formula	symmetry	case	method	remark	result
Y3Au3Bi4	I-43d	self-trapped electron	r2SCAN+rVV10	no self-trapped carrier was found	self-trapping energy E_ST 0.00 eV
VNb₃C₂N₂	P3m1	-	PBEsol	-	average volume per atom 10.4 Å^3/atom
BaSrGaGeN	P2₁/m	holes in the valence band	r2SCAN + spin-orbit coupling	The undoped crystal's own electrons and holes change the coefficient by 10 μV/K or more up to 10¹⁹ per cm³ at 300 K, up to 10²⁰ at 600 K and up to 10²⁰ at 900 K, and the second set's often at heavier doping and lower temperature too. Those values hang on the gap, and on giving electrons and holes the same relaxation time. r2SCAN usually makes a gap too narrow. HSE06 gives these bands a gap of 0.37 eV	Seebeck coefficient at 900 K and a carrier concentration of 1e+18 cm⁻³ 73 μV/K; Seebeck coefficient at 900 K and a carrier concentration of 1e+19 cm⁻³ 86 μV/K; Seebeck coefficient at 900 K and a carrier concentration of 1e+20 cm⁻³ 143 μV/K; Seebeck coefficient at 900 K and a carrier concentration of 1e+21 cm⁻³ 53 μV/K
Y₂Co₂Ga₃	C2/m	-	r²SCAN	The state that began with all its spins parallel has lost its moments, and lies 20 meV per spin above this order in r2SCAN, which is far less than parallel spins do in the model. So its spins don't follow the model, and none of these values can be relied on	Weiss constant θ -275 K